Within the study of adsorption in HSE06+D4 (starting from r²SCAN's structures), the (201) surface of Ni3O4 in Cmmm is found to have a HSE06-D4 adsorption energy of OH of 1.791 eV.